{"compound": "LiYP4O12", "space_group": "C2/c", "method": "r2SCAN", "energy above the hull (EAH) [meV per atom]": 0.0, "cohesive energy E_c [eV per atom]": 5.63, "crystal density [g/cm³]": 3.09, "measured": "density = 3.106 g/cm³ (single crystal, 298 K, single-crystal X-ray diffraction)"}
{"compound": "RbAgReBr6", "space_group": "P-31c", "method": "r²SCAN+rVV10", "energy above the hull (EAH) [meV per atom]": 76, "cohesive energy E_c [eV per atom]": 3.07, "crystal density [g/cm³]": 4.63, "spin-orbit-corrected formation energy per atom [eV per atom]": -0.740}
{"compound": "La3In2Ga3O12", "space_group": "Ia-3d", "method": "r2SCAN", "energy above the hull (EAH) [meV per atom]": 0.0, "cohesive energy E_c [eV per atom]": 5.67, "crystal density [g/cm³]": 6.39}
{"compound": "Ca5Sb3Br", "space_group": "P63/mcm", "method": "r²SCAN+rVV10", "energy above the hull (EAH) [meV per atom]": 0.0, "cohesive energy E_c [eV per atom]": 3.77, "crystal density [g/cm³]": 4.17, "spin-orbit-corrected formation energy per atom [eV per atom]": -1.444}
{"compound": "BaIn2ZrCl8", "space_group": "P2/m", "method": "r²SCAN+rVV10", "energy above the hull (EAH) [meV per atom]": 92, "cohesive energy E_c [eV per atom]": 3.94, "crystal density [g/cm³]": 3.31}
{"compound": "Tl2HgReCl8", "space_group": "P-1", "method": "r²SCAN+rVV10", "energy above the hull (EAH) [meV per atom]": 41, "cohesive energy E_c [eV per atom]": 3.04, "crystal density [g/cm³]": 5.26, "spin-orbit-corrected formation energy per atom [eV per atom]": -1.003}
{"compound": "Rb2KTlCl6", "space_group": "P21/c", "method": "r²SCAN+rVV10", "energy above the hull (EAH) [meV per atom]": 15, "cohesive energy E_c [eV per atom]": 3.08, "crystal density [g/cm³]": 3.34, "spin-orbit-corrected formation energy per atom [eV per atom]": -1.795}
{"compound": "K3Mg2Cl6F", "space_group": "I4/mmm", "method": "r²SCAN+rVV10", "energy above the hull (EAH) [meV per atom]": 28, "cohesive energy E_c [eV per atom]": 3.73, "crystal density [g/cm³]": 2.30}